PdAuSn6Sb2, (100) film, about 12 Å thick (on the ordered crystal's own axes), with Bi for the outermost Sn / HSE / work function: 4.1 eV
Nb2IrSi2 (100) surface [P4/mbm], 9.2 Å film / HSE / work function: 4.3 eV
Fe5Co6Al (001) surface [Immm], terminated by FeCo2Al over Fe2Co2 / r²SCAN / work function: 4.7 eV
SrIn (010) surface [Fdd2], terminated by Sr over Sr and 2 In / r²SCAN / work function: 2.4 eV